{"formula": "tavorite-type Li2FeV(PO4)2F2", "xc": "r²SCAN+U", "nearest neighbours (P–O) [Å]": 1.52, "nearest neighbours (Li–F) [Å]": 1.89, "nearest neighbours (V–O) [Å]": 1.94, "nearest neighbours (Fe–O) [Å]": 1.96}
{"formula": "Fe2Pd5Pt5", "sg": "C2/m", "xc": "r²SCAN", "nearest neighbours (Fe–Pt) [Å]": 2.69, "nearest neighbours (Fe–Pd) [Å]": 2.71, "nearest neighbours (Pd–Pt) [Å]": 2.71, "nearest neighbours (Pt–Pt) [Å]": 2.71}
{"formula": "Na2(HPO3F)2·5H2O", "sg": "C2/c", "xc": "r²SCAN+rVV10", "nearest neighbours (H–O) [Å]": 0.97, "nearest neighbours (P–O) [Å]": 1.49, "nearest neighbours (P–F) [Å]": 1.57, "nearest neighbours (Na–O) [Å]": 2.35}
{"formula": "Rb2PtS2", "sg": "Immm", "xc": "r²SCAN+rVV10", "nearest neighbours (Pt–S) [Å]": 2.37, "nearest neighbours (Rb–S) [Å]": 3.35}
{"formula": "CsK2YbCr2O8", "sg": "Cm", "xc": "r²SCAN+U", "nearest neighbours (Cr–O) [Å]": 1.63, "nearest neighbours (Yb–O) [Å]": 2.21, "nearest neighbours (K–O) [Å]": 2.72, "nearest neighbours (Cs–O) [Å]": 3.14}
{"formula": "iron(III) phosphate (FePO4)", "sg": "Pbca", "xc": "r²SCAN+U", "nearest neighbours (P–O) [Å]": 1.53, "nearest neighbours (Fe–O) [Å]": 1.86}
{"formula": "SrAg10In2", "sg": "Fmmm", "xc": "r²SCAN", "nearest neighbours (Ag–Ag) [Å]": 2.78, "nearest neighbours (In–In) [Å]": 2.81, "nearest neighbours (Sr–Ag) [Å]": 3.42}
{"formula": "C34H28CaN2O8P2", "sg": "C2", "xc": "r²SCAN+rVV10", "nearest neighbours (C–H) [Å]": 1.08, "nearest neighbours (C–N) [Å]": 1.34, "nearest neighbours (C–C) [Å]": 1.38, "nearest neighbours (C–O) [Å]": 1.38, "nearest neighbours (P–O) [Å]": 1.48, "nearest neighbours (Ca–O) [Å]": 2.26}
{"formula": "La8ZnSi2", "sg": "C2/m", "xc": "r²SCAN", "nearest neighbours (La–Zn) [Å]": 3.11, "nearest neighbours (La–Si) [Å]": 3.18}
{"formula": "NaLaMgPoO6", "sg": "P21/m", "xc": "r²SCAN", "nearest neighbours (Po–O) [Å]": 1.97, "nearest neighbours (Mg–O) [Å]": 2.00, "nearest neighbours (Na–O) [Å]": 2.38, "nearest neighbours (La–O) [Å]": 2.40}
{"formula": "K2Ca2NpO6", "sg": "C2/m", "xc": "r²SCAN", "nearest neighbours (Np–O) [Å]": 2.07, "nearest neighbours (Ca–O) [Å]": 2.33, "nearest neighbours (K–O) [Å]": 2.76}
{"formula": "IrPS", "sg": "P213", "xc": "r²SCAN", "nearest neighbours (P–S) [Å]": 2.18, "nearest neighbours (Ir–P) [Å]": 2.34}
{"formula": "Ba7AuBi2O2", "sg": "I4/mmm", "xc": "r²SCAN+rVV10", "nearest neighbours (Ba–O) [Å]": 2.66, "nearest neighbours (Ba–Bi) [Å]": 3.56, "nearest neighbours (Ba–Au) [Å]": 3.76}
{"formula": "Mg5GeBr12", "sg": "C2/m", "xc": "r²SCAN+rVV10", "nearest neighbours (Mg–Br) [Å]": 2.67, "nearest neighbours (Ge–Br) [Å]": 2.79}
{"formula": "Cs3LaI6", "sg": "P42/m", "xc": "r²SCAN+rVV10", "nearest neighbours (La–I) [Å]": 3.15, "nearest neighbours (Cs–I) [Å]": 3.81}
{"formula": "AgCu7F12", "sg": "R-3", "xc": "r²SCAN+U", "nearest neighbours (Cu–F) [Å]": 1.95, "nearest neighbours (Ag–F) [Å]": 2.57}
{"formula": "Ba4Al3Sn", "sg": "Pmm2", "xc": "r²SCAN", "nearest neighbours (Al–Al) [Å]": 2.67, "nearest neighbours (Al–Sn) [Å]": 2.84, "nearest neighbours (Ba–Al) [Å]": 3.58, "nearest neighbours (Ba–Sn) [Å]": 3.63}
{"formula": "MgGe2Br6", "sg": "C2/m", "xc": "r²SCAN+rVV10", "nearest neighbours (Mg–Br) [Å]": 2.65, "nearest neighbours (Ge–Br) [Å]": 2.74}
{"formula": "ordered K0.25Na0.75Br", "sg": "Cmmm", "xc": "r²SCAN+rVV10", "nearest neighbours (Na–Br) [Å]": 2.93, "nearest neighbours (K–Br) [Å]": 3.15}
{"formula": "Sc4BiSbN", "sg": "Cmcm", "xc": "r²SCAN", "nearest neighbours (Sc–N) [Å]": 2.18, "nearest neighbours (Sc–Sb) [Å]": 3.00, "nearest neighbours (Sc–Bi) [Å]": 3.01}
{"formula": "BaHf(BO3)2", "sg": "R-3c", "xc": "r²SCAN", "nearest neighbours (B–O) [Å]": 1.37, "nearest neighbours (Hf–O) [Å]": 2.07, "nearest neighbours (Ba–O) [Å]": 2.79}
{"formula": "KCaPdF6", "sg": "Imma", "xc": "r²SCAN", "nearest neighbours (Pd–F) [Å]": 1.95, "nearest neighbours (Ca–F) [Å]": 2.21, "nearest neighbours (K–F) [Å]": 2.78}
{"formula": "C12H14N4O4", "sg": "Fdd2", "xc": "r²SCAN+rVV10", "nearest neighbours (H–O) [Å]": 0.98, "nearest neighbours (H–N) [Å]": 1.04, "nearest neighbours (C–H) [Å]": 1.08, "nearest neighbours (C–O) [Å]": 1.23, "nearest neighbours (C–N) [Å]": 1.34, "nearest neighbours (C–C) [Å]": 1.39}
{"formula": "Mg2MnGa3", "sg": "Cmcm", "xc": "r²SCAN", "nearest neighbours (Mn–Ga) [Å]": 2.54, "nearest neighbours (Mg–Ga) [Å]": 2.91}